DFT results

Compound  Space group  Method  Conventional cell volume [Å³]  Number of atoms in the cell
La$_{3}$ZnN$_{3}$  P4/mmm  PET-OMat-S (machine-learned potential)  128.4  7